According to r2SCAN+U, Cs3Fe2F9 in P63/mmc has a compression modulus of 25 GPa.

At the rVV10 level, Heusler AlCo<sub>2</sub>Ti shows a compression modulus of 181 GPa.

At the BEEF-vdW level, Sr<sub>2</sub>SeH<sub>2</sub> in P-3m1, No. 164 shows a compression modulus of 35 GPa.

At the r²SCAN level, Zn<sub>4</sub>RuNb in F-43m, No. 216 shows a compression modulus of 170 GPa.